First-principles data

Ba₂LuAg₅S₆ in No. 12
functional: HSE
calculated least direct gap: 2.39 eV
calculated band gap with spin-orbit coupling: 2.29 eV

YSc2CuAl3Ge2 in Amm2
functional: r²SCAN
colour CIELAB (L*): 78
colour CIELAB (a*): 0.00
colour CIELAB (b*): 2
colour CIELAB (C*): 2

Sr2Nb2O7 in Ima2
functional: r²SCAN
bulk modulus: 132 GPa

Cu2ScInS4 in P2221
functional: sX-LDA
calculated smallest direct gap: 2.191 eV